DFT results

Formula  Symmetry  System  Functional  Result
HfMnRuRh  F$\bar{4}$3m, no. 216  Ru-99 Moessbauer spectrometry  r2SCAN  asymmetry parameter η of the Ru EFG tensor 0.00
Ba$_{4}$PbZr$_{3}$O$_{12}$  Im$\bar{3}$m, no. 229  -  r2SCAN  asymmetry parameter η of the Zr EFG tensor 0.00; Zr NQCC (absolute value) 3.90 MHz; highest ν$_{NQR}$(Zr) 1.17 MHz
RuPt  P4/nmm  -  r2SCAN  asymmetry parameter η of the Ru EFG tensor 0.00
Fr$_{2}$B$_{12}$H$_{12}$  Fm$\bar{3}$, no. 202  -  r2SCAN  asymmetry parameter η of the H EFG tensor 0.04; H NQCC (absolute value) 0.137 MHz; highest ν$_{NQR}$(H) 0.104 MHz
BaYAu2Ge2  P-3m1  -  r2SCAN  asymmetry parameter η of the Ge EFG tensor 0.00
ordered Mg$_{0.75}$Zn$_{0.25}$O  P$\bar{4}$3m, no. 215  -  r2SCAN  asymmetry parameter η of the O EFG tensor 0.00; O NQCC (absolute value) 2.28 MHz; highest ν$_{NQR}$(O) 0.685 MHz
V2CrMn  P4/mmm  -  r2SCAN  asymmetry parameter η of the Mn EFG tensor 0.00; Mn NQCC (absolute value) 12.2 MHz; highest ν$_{NQR}$(Mn) 3.67 MHz